a lanthanum yttrium oxide/lanthanum lutetium oxide heterostructure on LaLuO$_{3}$(001) was studied in a dielectric-dependent hybrid with spin–orbit coupling (remark: this method failed a lab check: barrier for electrons), where its conduction band offset (LaLuO$_{3}$ relative to LaYO$_{3}$) equals 0.0682 eV.
Within MS-B86bl, a neutral magnesium monovacancy in cubic ZnLa$_{2}$Mg in #225 (32-atom cell, from the pure elements) is found to have a defect formation energy of 0.6 eV.
Within r²SCAN, tetragonal InCuGeS$_{4}$ in #82 (at 600 K) is found to have a phononic part of the thermal conductivity for heat flow along the crystallographic a axis of 2.8 W/m-K, a κ$_{ph}$ ∥ b of 2.8 W/m-K and a lattice thermal conductivity along the c axis of 4.4 W/m-K.
Within r²SCAN, rhombohedral AgCu$_{2}$PtSc$_{4}$ in #166 is found to have a CIE 1976 lightness of 70, a CIELAB a* of 9, a b* of 18 and a CIELAB chroma of 20.
Within r²SCAN, tetragonal Ti$_{3}$Ac$_{2}$K$_{2}$O$_{10}$ in #139 is found to have a single-crystal elastic constant C11 of 249 GPa, a single-crystal elastic constant C12 of 72.6 GPa, a single-crystal elastic constant C13 of 71.2 GPa, a single-crystal elastic constant C33 of 143 GPa, a single-crystal elastic constant C44 of 38.2 GPa and a single-crystal elastic constant C66 of 102 GPa.
MgS0.875Se0.125/In0.0625Al0.625Ga0.3125As0.9375Sb0.0625 on Ge(110) was studied in HSE06 with spin–orbit coupling, where its valence band offset (MgS$_{0.875}$Se$_{0.125}$ relative to In$_{0.0625}$Al$_{0.625}$Ga$_{0.3125}$As$_{0.9375}$Sb$_{0.0625}$) equals -2.395 eV, its calculated band gap of MgS$_{0.875}$Se$_{0.125}$ equals 4.235 eV and its calculated band gap of In$_{0.0625}$Al$_{0.625}$Ga$_{0.3125}$As$_{0.9375}$Sb$_{0.0625}$ equals 1.715 eV.
La8Rh5Pd in I-4 was studied in r²SCAN, where its mean atoms-in-molecules (AIM) charge on La equals 1.24 e, its mean atoms-in-molecules (AIM) charge on Rh equals -1.69 e and its mean atoms-in-molecules (AIM) charge on Pd equals -1.48 e.
double perovskite ReFeMn$_{2}$O$_{6}$ was studied in r²SCAN+U, where its energy above hull (E$_{hull}$) equals 58 meV per atom, its D$_{calc}$ equals 6.90 g/cm^3 and its formation energy with SOC equals -1.822 eV/atom.